First-principles data

SrPtGe2Si (space group I4mm) was studied in r2SCAN, where its imaginary part of the interband dielectric function at 0.5 eV equals 48, its imaginary part of the interband dielectric function at 0.75 eV equals 33, its imaginary part of the interband dielectric function at 1 eV equals 31, its imaginary part of the interband dielectric function at 1.25 eV equals 28, its imaginary part of the interband dielectric function at 1.5 eV equals 19 and its imaginary part of the interband dielectric function at 2 eV equals 14.

Within r2SCAN, Sr11(CN2)2N6 (space group P4_2/mnm) is found to have a G-modulus of 23.5 GPa, a tensile modulus of 62.4 GPa, a Poisson's ratio σ of 0.33, a crystal density of 4.10 g/cm3, a bulk modulus B of 59.8 GPa and an A^U of 0.66.

ZnAl2Te2Se2 (space group C2) (at 600 K) was studied in r²SCAN+rVV10, where its frequency below which phonons contribute 50% of κL equals 39 1/cm and its frequency below which phonons contribute 90% of κL equals 78 1/cm.

Ti2PdIn (space group P4/mmm) was studied in AM05, where its ΔHf equals -0.37 eV atom⁻¹.